Calculated properties

- ordered CaIn₀.₅Ga₁.₅Al₂ [P-4m2, no. 115], neutral V_Ga defect (4-fold site), calculated in a cell of 40 atoms: r2SCAN+D3(BJ) N(E) within ~0.4 eV of EF 0.251 states/eV per atom
- NaCu4S4 [P-3m1], Cl substituting for S (next to 3 Cu and 1 S), 25% Cl: r2SCAN meta-GGA N(E) within ~0.4 eV of EF 0.734 states/eV per atom